At the r2SCAN level, Ru₅Co₂ (space group C2/m) shows a formation energy of 0.02 eV/atom. According to LDA, the Pb(Sc) defect in AuScCaTe₃ (space group P2₁/m) (1/4 substitution) has a calculated gap between filled and empty levels of 0.000 eV. According to HSE06, Mg₂Ba₂P₃ (space group C2/m) has a calculated least direct gap of 0.97 eV and a calculated band gap with spin-orbit coupling of 0.93 eV. According to HSE06, a (100) slab of Nb₂MgO₆ (space group Pbcn) (a half layer of Mg termination above O, from the bulk band edges) has a surface electron affinity of 1.09 eV. According to r²SCAN+rVV10, ThCdBr₆ (space group R3̄) has a mean Bader charge (Cd) of 1.12 e, a mean Bader charge (Th) of 2.47 e and a mean Bader charge (Br) of -0.60 e. According to r²SCAN+rVV10, K2SrGaBr5 (space group Cmc21) has a volume of 35.1 Å³/atom. According to r2SCAN, TlCdSm (space group P6₃/mmc) (remark: 4f levels left out) has a calculated band gap with spin-orbit coupling of 0.00 eV. According to PBEsol, NaCs₂SbO₄ (space group I4̄) has a calculated smallest direct gap of 2.723 eV. According to r2SCAN, AlPtHf (space group Pnma) has a mean surface energy of the equilibrium shape of 1.887 J/m², a share of the equilibrium shape on its main form of face of 33 %, a flatness of the equilibrium shape of 1.06, an elongation of the equilibrium shape of 1.02, a sphericity of the equilibrium shape of 0.95 and a formation energy of a 5 nm particle of -0.837 eV per atom. At the r²SCAN shifted to the HSE06 gap level, CuGa₂O₁₀Se₃ (space group Pmna) shows a refractive index at long wavelengths of 1.82, an electronic permittivity of 3.33, a refractive index at 589 nm of 1.85, a birefringence at long wavelengths of 0.102, a birefringence at 589 nm of 0.116 and a Abbe number of 36. According to PBEsol, AlZn₂Cu (space group I4̄m2) has a lowest optical phonon at the zone centre (negative if imaginary) of 134.1 cm⁻¹, a resistivity from phonons at 300 K (in the basal plane) of 5.719 μΩ cm, a resistivity from phonons at 300 K (along c) of 6.373 μΩ cm, an electron-phonon coupling constant λ of 0.414 and an electrons' mean free path at 300 K of 12.64 nm. According to r²SCAN+U, LaNiO2 (space group P4/mmm) has a net magnetic moment of 0.00 μB/atom. According to r²SCAN+U, BaCu(PO4)F (space group P212121) has a bulk modulus of 85 GPa. According to r2SCAN, Pt₆MnTi (space group P4/mmm) has an interband ε2 (3 eV) of 24 and an interband ε2 (5 eV) of 6.2. At the r²SCAN with HSE06 band edges level, the Eu(Sr) defect in Sr₂TeF₂ (space group I4/mmm) shows an emission width at 300 K (electron capture at charge +1) of 0.33 eV. At the r2SCAN level, Mg6Ir7Al16 (space group Fm-3m) shows a field gradient Vzz (Mg) of 1.70 ×10²¹ V/m², a field gradient's asymmetry (Mg) of 0.00, a quadrupole coupling size (Mg) of 8.17 MHz and a highest NQR line (Mg) of 2.45 MHz. At the r2SCAN level, RhRuBaP₂ (space group I4̄m2) shows a plasma frequency of 3.50 eV, a rms Fermi velocity of 5.45 ×10⁵ m/s, a resistivity times mean free path of 23.4 ×10⁻¹⁶ Ω m², a lowest plasma frequency of 2.17 eV, a highest plasma frequency of 4.00 eV and a resistivity times mean free path along best axis of 17.9 ×10⁻¹⁶ Ω m². According to r2SCAN, CeCaK₂O₄ (space group P2/m) has a hole mass (at 14° from [10−1]) of 1.3 m_e, a hole mass (along b) of 5.1 m_e and a hole mass (at 10° from [101]) of 8.2 m_e. According to r²SCAN and r²SCAN+rVV10, ZnBeTe2 (space group Pmn21) (remark: signs depend on the cell's orientation) has a Pockels coefficient (r33) of -2.11 pm/V, a Pockels coefficient (r23) of 0.81 pm/V, a Pockels coefficient (r13) of 0.76 pm/V, a Pockels coefficient (r42) of 0.72 pm/V and a Pockels coefficient (r51) of 0.66 pm/V. According to a dielectric-dependent hybrid + SOC, the SrₓPb₁₋ₓSnO₃ (x = 0.5)/Sr₀.₅Ca₀.₅Hf₀.₂₅Ti₀.₇₅O₃ heterojunction on NdScO₃(001) (remark: this method failed a lab check: barrier for electrons) has an electron barrier from the first layer into the second of -0.024 eV. At the r2SCAN level, perovskite InBiO₃ (space group Pna2₁) shows a density of 8.72 g/cm³, an energy above competing phases of 28 meV/atom and a cohesive energy of 4.16 eV/atom. At the PBEsol level, In₂CaSb (space group P4/mmm) (remark: without LO-TO splitting) shows a highest zone-center phonon frequency of 184 cm-1. At the r2SCAN level, Cu₃Pd₄Mg (space group P4/mmm) shows a resistivity times mean free path along worst axis of 14.0 ×10⁻¹⁶ Ω m². According to rSCAN, PtPdHgIn (space group Pmmm) has a density of states within about 0.2 eV of the Fermi level of 0.412 states/eV per atom and a mean Fermi velocity of 7.224 10⁵ m/s.